Computed values

At the HISS level, RuAl₂ (I4/mmm) (uniaxial [001] strain of +1.5%) shows an energy relative to the unstrained cell of 2.181 meV/atom and a uniaxial stress, positive in tension of 3.468 GPa.

At the MS-PBEl level, B3 BeS (+3% isotropic strain within the (001) plane) shows an energy relative to the unstrained cell of 13.43 meV/atom and a mean in-plane stress, positive in tension of 4.811 GPa.

At the DFT-PBEsol level, Ba₂Au₃In₄Ga (P4̄m2) (-1.5% isotropic strain within the (100) plane) (remark: doubtful) shows an energy relative to the unstrained cell of 4.000 meV/atom.

According to MEAM (force field), Fe3Al (Fm-3m) (-2.4% uniaxial strain along [111]) has an energy relative to the unstrained cell of 5.968 meV/atom and a uniaxial stress, positive in tension of -6.856 GPa.